{"compound": "Ba2LaAlSe5", "space_group": "Cmc21", "system": "(010) surface, ending in Se over Se", "method": "r2SCAN+rVV10", "filled surface states above valence top [eV]": 0.82, "tensile surface stress averaged over directions [N/m]": -0.3}
{"compound": "Sb₈Se₃S₉", "space_group": "P1̄, #2", "system": "(011) slab, terminated by 2 S over Se", "method": "r2SCAN+rVV10", "filled surface states above valence top [eV]": 0.12, "tensile surface stress averaged over directions [N/m]": 0.2}
{"compound": "Ba₇B₄S₁₃", "space_group": "C2/c, #15", "system": "(010) slab, terminated by S over 2 S", "method": "r2SCAN+rVV10", "filled surface states above valence top [eV]": 0.37, "tensile surface stress averaged over directions [N/m]": 0.5}
{"compound": "orthorhombic perovskite yttrium indate", "system": "(001) slab, terminated by 2 O over O", "method": "r²SCAN", "filled surface states above valence top [eV]": 0.21, "empty surface states below conduction bottom [eV]": 0.70, "tensile surface stress averaged over directions [N/m]": 2.4}
{"compound": "ZrCa₄N₄", "space_group": "P1̄, #2", "system": "(133) slab, terminated by ZrCa4N4 over ZrCa4N4", "method": "r²SCAN", "filled surface states above valence top [eV]": 0.35, "empty surface states below conduction bottom [eV]": 1.12, "tensile surface stress averaged over directions [N/m]": -0.3}
{"compound": "Cr₅KS₈", "space_group": "C2/m, #12", "system": "(911̄) slab, terminated by CrS3 (out of Cr5KS8) over KCr4S5 (out of Cr5KS8) and Cr5KS8", "method": "r²SCAN", "filled surface states above valence top [eV]": 0.12, "empty surface states below conduction bottom [eV]": 0.29, "tensile surface stress averaged over directions [N/m]": 0.4}
{"compound": "wolframite-type gallium orthotantalate", "system": "(010) slab, terminated by 2 O over Ga", "method": "r²SCAN", "filled surface states above valence top [eV]": 0.14, "tensile surface stress averaged over directions [N/m]": 2.4}
{"compound": "RbNa2NiO2", "space_group": "I4/mmm", "system": "(100) surface, ending in RbNa2NiO2 over RbNa2NiO2", "method": "r²SCAN", "filled surface states above valence top [eV]": 0.23, "tensile surface stress averaged over directions [N/m]": 0.8}
{"compound": "AlInN₂", "space_group": "Pmc2₁, #26", "system": "(010) slab, terminated by InN over Al", "method": "r²SCAN", "filled surface states above valence top [eV]": 0.27, "empty surface states below conduction bottom [eV]": 0.17, "tensile surface stress averaged over directions [N/m]": -0.5}
{"compound": "ZnCrF6", "space_group": "R-3", "system": "(0001) surface, ending in half a plane of Zn over 3 F", "method": "r2SCAN+U", "filled surface states above valence top [eV]": 0.60, "tensile surface stress averaged over directions [N/m]": -0.5}
{"compound": "strontium metasilicate", "space_group": "Pm3̄m, #221", "system": "(210) slab, terminated by half a layer of SrO over SiO₂", "method": "r²SCAN", "filled surface states above valence top [eV]": 0.18, "tensile surface stress averaged over directions [N/m]": -1.8}
{"compound": "Lu₂O₄", "space_group": "C2/m, #12", "system": "(111̄) slab, terminated by O over O and Lu", "method": "r²SCAN", "filled surface states above valence top [eV]": 0.45, "tensile surface stress averaged over directions [N/m]": 1.7}
{"compound": "rhombohedral gallium trifluoride", "system": "(112̄0) slab, terminated by 2 F over F", "method": "r²SCAN", "filled surface states above valence top [eV]": 1.86, "tensile surface stress averaged over directions [N/m]": -0.1}
{"compound": "VNa₅O₅", "space_group": "Pbcm, #57", "system": "(100) slab, terminated by half a layer of Na₂O₂ over 2 O", "method": "r²SCAN", "filled surface states above valence top [eV]": 0.45, "tensile surface stress averaged over directions [N/m]": 0.4}
{"compound": "monoclinic aluminium niobate", "system": "(001) slab, terminated by 2 O over Al", "method": "r²SCAN", "filled surface states above valence top [eV]": 0.41, "tensile surface stress averaged over directions [N/m]": 4.6}
{"compound": "MnLaSbO", "space_group": "P4/nmm, #129", "system": "(101) slab, terminated by La over MnO", "method": "r²SCAN", "filled surface states above valence top [eV]": 0.19, "tensile surface stress averaged over directions [N/m]": 0.0}